First-principles data

With r²SCAN+rVV10, we obtain for VW2S4Cl2 (P-3m1) a total magnetic moment of 0.00 μB per formula unit.
With r²SCAN+U, we obtain for palladium cobaltate (P6$_3$/mmc, hexagonal) a total magnetic moment of 0.00 μB per formula unit.
With r²SCAN+rVV10, we obtain for InAl$_3$Sb$_4$ (Pmm2, orthorhombic) a total magnetic moment per formula unit of 0.00 μB.
With PBE+D3(BJ), we obtain for AlVS$_4$ (P$\bar{6}$m2, hexagonal) (remark: another spin order may be lower) a total spin moment of 1.20 μB/formula unit.
With r²SCAN, we obtain for Hf$_3$Co$_2$RhSn$_3$ (P$\bar{6}$2m, hexagonal) a magnetic moment per formula unit of 0.00 μB.
Calculations on KNa$_2$CrO$_4$ (I$\bar{4}$2m, tetragonal) with r²SCAN+U yield a total spin moment of 0.00 μB/formula unit.
With r²SCAN+U, we obtain for La$_2$MnGaO$_6$ (P2$_1$/c, monoclinic) (remark: the magnetic order is undecided) a net magnetic moment of 0.00 μB/formula unit.
Calculations on Tb$_2$(CN$_2$)$_3$ (C2/m, monoclinic) with rev-vdW-DF2 (remark: 4f moments left out) yield a total magnetic moment of 0.00 μB per formula unit.
With GGA-PBE, we obtain for Li$_2$MgSb (Fm$\bar{3}$m, cubic) a magnetic moment of 0.00 μB/formula unit.
With r²SCAN, we obtain for Li$_2$CuPb (F$\bar{4}$3m, cubic) a magnetic moment per formula unit of 0.00 μB.
Calculations on TlBa$_2$NbO$_6$ (R$\bar{3}$, rhombohedral) with HSE yield a total spin moment per formula unit of 0.00 μB.
Calculations on MoRu$_3$ (Fm$\bar{3}$m, cubic) with LDA yield a net moment per formula unit of 0.00 μB.
With r²SCAN, we obtain for orthorhombic FeGaO3 (Pna21) a magnetic moment of 0.00 μB per formula unit.
Calculations on tantalum dioxide (Fm$\bar{3}$m, cubic) with r²SCAN yield a net magnetic moment per formula unit of 1.00 μB.
Calculations on Bi4Ti3O12 (R-3) with r²SCAN yield a magnetic moment per formula unit of 0.00 μB.
Calculations on K$_2$BaW$_2$O$_8$ (R$\bar{3}$m, rhombohedral) with r²SCAN yield a net moment of 0.00 μB/formula unit.
Calculations on CeNiAs$_2$ (P4/nmm, tetragonal) with GGA-PBEsol yield a magnetic moment of 0.08 μB per formula unit.
Calculations on P$_2$H$_3$Br$_3$ (P$\bar{1}$, triclinic) with r²SCAN+D4 yield a magnetic moment of 0.00 μB/formula unit.
Calculations on TaTiN$_2$ (P$\bar{6}$m2, hexagonal) with r²SCAN yield a total spin moment of 0.95 μB per formula unit.
With HSE06+D3, we obtain for HgZnGeS4 (I-4) a magnetic moment of 0.00 μB/formula unit.
With r²SCAN, we obtain for CoIn12V3O28 (Imm2) (remark: the magnetic order is undecided) a magnetic moment per formula unit of 2.00 μB.
Calculations on Tl$_2$SrO$_4$ (Pnma, orthorhombic) with r²SCAN yield a total magnetic moment per formula unit of 0.00 μB.
Calculations on VSn$_2$S$_3$Te$_2$Se (Cm, monoclinic) with r²SCAN+rVV10 (remark: another spin order may be lower) yield a total spin moment per formula unit of 1.17 μB.
With r²SCAN, we obtain for Ti$_2$Ga$_3$ (P4/m, tetragonal) a total magnetic moment of 0.00 μB/formula unit.
Calculations on TbNiSb (P6$_3$/mmc, hexagonal) with r²SCAN (remark: 4f moments left out) yield a total magnetic moment per formula unit of 0.00 μB.
With r²SCAN, we obtain for potassium calcium carbonate fluoride (P$\bar{6}$m2, hexagonal) a magnetic moment of 0.00 μB/formula unit.
Calculations on TiBeBN (P$\bar{3}$m1, trigonal) with r²SCAN yield a net magnetic moment of 0.00 μB per formula unit.
With r²SCAN, we obtain for B$_2$PN (P3m1, trigonal) a net magnetic moment of 0.00 μB per formula unit.
With r²SCAN+rVV10, we obtain for La$_2$SnBr$_2$ (R$\bar{3}$m, rhombohedral) a net moment of 0.00 μB per formula unit.
Calculations on MgFeMoO$_4$ (Imma, orthorhombic) with r²SCAN+U yield a total spin moment per formula unit of 0.00 μB.
With r²SCAN, we obtain for Sr3Tm2Si5 (P21/m) (remark: 4f moments left out) a magnetic moment per formula unit of 0.00 μB.
Calculations on CsMgH$_3$ (P6$_3$/mmc, hexagonal) with r²SCAN yield a net moment of 0.00 μB/formula unit.